Calculated properties

r2SCAN predicts that Ag7Zn in Fm-3m has a plasma frequency of 8.35 eV, a rms Fermi velocity of 13.3 ×10⁵ m/s and a resistivity times mean free path of 9.63 ×10⁻¹⁶ Ω m².